| Compound | Space group | Functional | Result |
|---|---|---|---|
| PtIr | R-3m | MACE-MPA-0 (machine-learned potential) | unit cell volume (hexagonal axes) 89.51 Å³; number of atoms in the cell 6 |
| Cs2CaCl2I2 | I4/mmm | PBEsol | unit cell volume 550.5 Å³; number of formula units Z 2 |